Pd1 Sn1 (space group No. 194) was studied in r2SCAN, where its ab-plane ρ × λ equals 8.292 10⁻¹⁶ Ω m² and its c-axis resistivity scaling figure of merit (ρ0λ) equals 13.46 10⁻¹⁶ Ω m².